Calculated properties

crystal	space group	system	theory	remark	result	measured
Pd5Si2	C2/c	-	r²SCAN	-	density ρ 9.49 g/cm3; energy relative to competing phases 40 meV per atom; energy of cohesion 4.86 eV per atom; density of states at the Fermi level 0.31 per eV per atom	-
C16H10AuN6NaS6	P21/c	-	r²SCAN+rVV10	-	hole effective mass along a direction 6° from [10−1] 2.9 m_0; hole mass along the b-axis 3.9 m_0; m* of holes at 22° from the normal to (001) 4.2 m_0	-
α-manganese(II) orthogermanate	-	-	r²SCAN+U	-	energy above the ground-state hull 0.0 meV per atom; density ρ 4.78 g/cm3	density 4.79 g/cm³ (α, olivine type, X-ray density)
α-copper indium selenide	-	indium-on-copper antisite defect (In(Cu)), growth conditions giving the lowest defect formation energy	r²SCAN with HSE06 band edges	further charges may be stable	defect formation energy of the +2 charge state for EF at the valence band edge -0.50 eV; defect formation energy of the +1 charge state for EF at the valence band edge 0.24 eV; defect formation energy of the 0 charge state for EF at the valence band edge 0.99 eV	-
ordered Sc2S2Te0.5Se0.5	Imm2	-	HSE06	-	calculated direct gap Eg,dir 2.570 eV	-
Cd2Re2O7	Fd-3m	-	HSE06, corrected for spin-orbit coupling	-	ΔHf -1.3 eV per atom	-
zirconium copper silicide (ZrCuSi)	Pnma	-	r²SCAN	-	Fermi-level density of states 0.39 per eV per atom	-
C6H12N2O8S2	P-1	-	r²SCAN+rVV10	-	energy above the ground-state hull 134 meV per atom; energy of cohesion 4.45 eV per atom; density ρ 1.80 g/cm3	-
sodium silver uranium sulfide (NaAgUS3)	P21/m	-	r²SCAN	-	mean net atomic charge of Na from Bader analysis 0.87 e; mean net atomic charge of Ag from Bader analysis 0.40 e; mean net atomic charge of U from Bader analysis 2.09 e; mean net atomic charge of S from Bader analysis -1.12 e	-
mercury indium tin bromide (HgIn2SnBr4)	C2/m	-	r²SCAN+rVV10 shifted to the HSE06 gap	-	principal refractive index at 589 nm (axis inclined 29° to c) 2.80; refractive index at 589 nm in a direction 52° from the a axis 3.29; refractive index at 589 nm for light polarized along b 3.66	-
filled skutterudite SmFe4P12	-	-	r²SCAN	-	real permittivity ε′ at 633 nm 23; ε″(633 nm) 14	-
Zn3Hg2Te5	R3m	on the lattice of Cd3Hg2Te5	PET-MAD-S 1.6 (machine-learned potential)	-	lowest q = 0 optical phonon frequency ν_opt (minus sign if imaginary) 20.83 cm^-1	-